Simulation summary

| crystal | symmetry | method | unit cell volume (hexagonal axes) [Å³] | number of atoms in the cell |
|---|---|---|---|---|
| Sr2P | R-3m | MACE-MPA-0 (machine-learned potential) | 368.2 | 9 |